First-principles data

Q: What does PET-OMat-S (machine-learned potential) give for orthorhombic Ta5Ru3 (Cmmm, no. 65)?
A: The Hill-averaged shear modulus G_H is 90.79 GPa, the E_Hill is 241.0 GPa, the Poisson's ratio from the Hill-averaged bulk and shear moduli is 0.327, the longitudinal sound velocity v_l (polycrystalline) is 4.812 km/s, the speed of sound (shear waves, polycrystal) is 2.439 km/s and the θ_D from elastic constants is 320.2 K.

Task: estimate the r2SCAN+rVV10 result for Mn2Sc2Se5 (C2/m).
Answer: maximum local moment m_max 4.35 μ_B, μ_0M 0.00 T and energy of the lowest non-ferromagnetic order relative to the ferromagnetic state -95 meV per magnetic atom

Task: estimate the r2SCAN+rVV10 and r2SCAN result for orthorhombic Cd4Te3S (Pmn2_1, no. 31).
Answer: Fröhlich α (electrons) 0.360, polaronic binding energy of a conduction electron 8.6 meV, polaron effective mass m*_p (electron) 0.11 m_0, Fröhlich α (holes) 0.853, h⁺ polaron binding energy 20 meV and mean longitudinal optical phonon energy 24 meV

Task: estimate the r²SCAN result for cubic Ta2Rh6B (Fm-3m, no. 225).
Answer: reflectivity for light of wavelength 450 nm 60 %, reflectivity for light of wavelength 550 nm 58 %, reflectivity for light of wavelength 633 nm 51 % and reflectivity for light of wavelength 650 nm 50 %

Task: estimate the HISS result for a neutral Te vacancy (next to 1 Mn and 2 Ti) in a sheet of Ti2MnTe6 (27-atom cell).
Answer: total magnetic moment per cell 12.51 μ_B and largest local spin magnetic moment μ_spin 4.078 μ_B

Q: What does MACE-MPA-0 (machine-learned potential) give for Nb8Rh (Fmmm)?
A: The Hill-averaged shear modulus G_H is 36.31 GPa, the E_Hill is 102.7 GPa, the Poisson's ratio from the Hill-averaged bulk and shear moduli is 0.414, the longitudinal sound velocity v_l (polycrystalline) is 5.286 km/s, the speed of sound (shear waves, polycrystal) is 2.028 km/s and the θ_D from elastic constants is 262.9 K.

Task: estimate the r2SCAN+rVV10 shifted to the HSE06 gap result for tetragonal Pb4SnS5 (I4/mmm, no. 139).
Answer: refractive index at 589 nm (E ⊥ c) 4.59 and index of refraction along c at a wavelength of 589 nm 4.60

Task: estimate the r²SCAN result for Ta2V3Ir (P63/mmc).
Answer: per-atom electron population of the occupied Ta(5d) states 4.0, normalized first moment of the occupied Ta 5d projected density of states about E_F -2.26 eV, per-atom electron population of the occupied V(3d) states 4.0, normalized first moment of the occupied V 3d projected density of states about E_F -1.85 eV, per-atom electron population of the occupied Ir(5d) states 7.8 and normalized first moment of the occupied Ir 5d projected density of states about E_F -4.09 eV

Task: estimate the QSGW with the vertex result for monoclinic hafnia (P2_1/c, no. 14) (on the r2SCAN structure).
Answer: calculated band-gap energy 6.9 eV
As measured, it has a band gap of 6.0 eV (monoclinic, approximate).

Task: estimate the r2SCAN+rVV10 result for triclinic C9H14N4NiS4 (P-1, no. 2).
Answer: average QTAIM charge of Ni 0.74 e, average QTAIM charge of C 0.19 e, average QTAIM charge of N -0.86 e, average QTAIM charge of H 0.07 e and average QTAIM charge of S 0.00 e

Q: What does r²SCAN give for orthorhombic Dy3GaO6 (Cmc2_1, no. 36) (remark: 4f levels left out)?
A: The barrier height for polarisation switching, upper bound is 223 meV atom⁻¹, the upper bound on the polar well depth is 223 meV atom⁻¹, the upper limit on the intrinsic ferroelectric switching field E_sw is 195 MV/cm and the nonpolar reference energy per atom above the polar state is 223 meV atom⁻¹.

Q: What does r²SCAN give for cubic ScMgCuGa (F-43m, no. 216)?
A: The ⟨V_Bader⟩(Sc) is 11.8 Å3, the ⟨V_Bader⟩(Mg) is 5.9 Å3, the ⟨V_Bader⟩(Cu) is 22.8 Å3 and the ⟨V_Bader⟩(Ga) is 27.2 Å3.

Task: estimate the r²SCAN result for Ca4Pd3Ag (P4/mmm).
Answer: imaginary part of the interband dielectric function at 3 eV 4.7 and imaginary part of the interband dielectric function at 5 eV 3.7

Q: What does PET-MAD-S 1.6+D3(BJ) (machine-learned potential) give for MgCd5S3Se3 (P3m1)?
A: The lowest ω_opt(Γ) (< 0 if imaginary) is 23.54 cm^-1.

Task: estimate the r2SCAN+rVV10 result for a self-localized hole in tetragonal Zn2SnSe4 (I-4, no. 82) (remark: no self-trapped carrier was found).
Answer: trapping energy 0.00 eV

Task: estimate the r²SCAN result for hexagonal Sc2CrAl3 (P6_3/mmc, no. 194).
Answer: imaginary part of the interband dielectric function at 0.5 eV 21, imaginary part of the interband dielectric function at 0.75 eV 37, imaginary part of the interband dielectric function at 1 eV 42, imaginary part of the interband dielectric function at 1.25 eV 36, imaginary part of the interband dielectric function at 1.5 eV 30 and imaginary part of the interband dielectric function at 2 eV 22

Task: estimate the r²SCAN result for hexagonal Ti2Ge (P6_3/mmc, no. 194).
Answer: atomic volume 16 Å^3/atom

Task: estimate the r²SCAN result for Y2MgNi3Ge4 (P-4m2).
Answer: ħω_p (intraband, unscreened) 4.50 eV, lowest bare plasma energy over all polarisations 3.01 eV, ħω of the lowest plasmon 16.04 eV, absorptance averaged over the solar spectrum in the opaque limit 45 %, visible light transmittance of a 10 nm film 32 % and hyperbolic window width 0.00 eV

Task: estimate the HSE06 result for monoclinic K3NaW2O8 (C2/c, no. 15).
Answer: ion-clamped dielectric constant 2.53, index of refraction 1.59, birefringence Δn 0.024, reflectivity below the band gap 0.052 and electronic polarizability 19.3 Å³ per formula unit

Q: What does r2SCAN with spin–orbit coupling give for FrTaF6 (R-3)?
A: The r2SCAN E_g w/ SOC is 6.65 eV.

Task: estimate the r2SCAN+rVV10 result for SrZnSbO (P3m1).
Answer: E_f -1.5 eV/atom

Q: What does SevenNet-l3i5 (machine-learned potential) give for hexagonal ScRhGe (P-62m, no. 189)?
A: The atomic volume is 17 Å^3/atom.

Q: What does r2SCAN+rVV10 with HSE06 band edges give for H in an interstitial position (H_i) in rhombohedral Zn3In2Se6 (R3, no. 146) (in the growth that favours it most)?
A: The defect formation energy at mid-gap is 1.34 eV.

Task: estimate the r2SCAN+rVV10 result for CdBeTe2 (Pmc21).
Answer: rigidity modulus 22.8 GPa, E 59.3 GPa, Poisson ratio 0.30, crystallographic density D_x 5.59 g/cm^3, K 49.8 GPa and universal elastic anisotropy index 0.26